Cu3AsSe3S (space group #160) | r²SCAN+D4 | cell volume V (hexagonal axes, Z = 3): 487.4 Å³
Pt2ZrSe5Te (space group #8) | HSE06+D3 | volume of the unit cell: 436.9 Å³ | number of formula units Z: 2
Cu4Mn5As4 (space group #12) | DFT (PBE) | unit cell volume (Z = 2): 366.1 Å³
Cd4ZrTiO8 (space group P2221) | DFT (r2SCAN) | cell volume: 385.3 Å³ | number of formula units Z: 2 | volume per atom: 13.76 Å³
WNiF6 (space group #148) | DFT (PBEsol) | unit-cell volume (hexagonal axes): 310.8 Å³ | number of atoms in the cell: 24
AgTa8 (space group #139) | optPBE-vdW | conventional cell volume: 329.8 Å³ | number of formula units Z: 2
HgCu2Gd5 (space group #140) | PBE+U | cell volume V (32 atoms): 841.9 Å³
Ir4PtAl5 (space group P4/mmm) | DFT (r2SCAN) | unit cell volume (Z = 1): 136.5 Å³
BeFe8BAs4 (space group #97) | DFT (r2SCAN) | volume of the conventional unit cell: 348.6 Å³ | number of atoms in the cell: 28 | volume per atom: 12.45 Å³
MgB2I8 (space group #164) | SevenNet-l3i5+D3(BJ) (machine-learned potential) | unit-cell volume (11 atoms): 425.7 Å³
CuSiAsTe (space group #160) | DFT (r2SCAN) | volume of the conventional unit cell (hexagonal axes, Z = 3): 280.9 Å³
Sc3Al2N2 (space group R-3m) | DFT (r2SCAN) | unit-cell volume (hexagonal axes, 21 atoms): 315.4 Å³